Simulation summary

Ag12InAl3 (space group P4/mmm)
functional: r2SCAN meta-GGA
optical dielectric constant (real part, 633 nm): -18
imaginary part of the dielectric function at 633 nm: 12

As₂BaMn₂ (space group I4/mmm), at T = 600 K
functional: r2SCAN meta-GGA
lattice thermal conductivity κL of an individual 100 nm crystallite along the a axis: 1.8 W/m-K
single-grain lattice thermal conductivity κl (b axis, 100 nm grain): 1.8 W/m-K
lattice thermal conductivity along the c axis within a single 100 nm grain: 0.90 W/m-K

Ac₂AuIrO₈ (space group P-1)
functional: r2SCAN shifted to the HSE06 gap
long-wavelength refractive index: 3.03
high-frequency dielectric constant: 9.15
refractive index n (λ = 589 nm): 3.00
Δn(λ → ∞): 0.568
Δn(589 nm): 1.485
direct absorption onset at α = 1 μm⁻¹: 1.13 eV

Mg2Cd2SSe3 (space group P3m1), -1% biaxial strain in the (11-20) plane
functional: PET-MAD-S 1.6+D3(BJ) (machine-learned potential)
atomic volume: 26.0 Å³ per atom

CuInPr (space group P-62m)
functional: r2SCAN meta-GGA
phonon energy at 50% accumulation of the 77 K electrical resistivity: 9.7 meV

Al₂O₈Si₂Sr (space group P-3c1)
functional: r2SCAN meta-GGA
nearest-neighbour Si–O distance: 1.59 Å
nearest-neighbour Al–O distance: 1.70 Å
nearest-neighbour Sr–O distance: 2.60 Å

Y2AsSe (space group I41/amd)
functional: r2SCAN meta-GGA
optical dielectric constant (real part, 633 nm): 3.0
imaginary part of the dielectric function at 633 nm: 0.92

Y3Mg3CuGe2 (space group P-62m)
functional: r2SCAN meta-GGA
principal component of the electric field gradient at the yttrium site: -3.00 ×10²¹ V/m²
asymmetry parameter of the electric field gradient at Y: 0.46
principal component of the electric field gradient at the magnesium site: 0.73 ×10²¹ V/m²
asymmetry parameter of the electric field gradient at Mg: 0.93
magnitude of CQ(Mg): 3.54 MHz
highest nuclear quadrupole resonance frequency of magnesium: 0.946 MHz